Simulation summary

DFT (r2SCAN) run on C2 Ga2 Mn3 Mo1 in P3m1, #156 finished: mean Mo Bader volume = 13.5 Å³, mean Mn Bader volume = 9.9 Å³, mean Ga Bader volume = 16.3 Å³, mean C Bader volume = 9.4 Å³
r2SCAN+rVV10 run on C6H4N2S4 in P21/c finished: mean C Bader volume = 10.7 Å³, mean H Bader volume = 5.7 Å³, mean N Bader volume = 14.3 Å³, mean S Bader volume = 23.8 Å³
r2SCAN+U run on Br12 P1 Pu7 in R-3, #148 finished: mean Pu Bader volume = 24.0 Å³, mean P Bader volume = 29.7 Å³, mean Br Bader volume = 40.2 Å³
DFT (r2SCAN) run on Ni4 Sc5 Y1 in P4/mmm, #123 finished: mean Y Bader volume = 29.7 Å³, mean Sc Bader volume = 12.9 Å³, mean Ni Bader volume = 21.8 Å³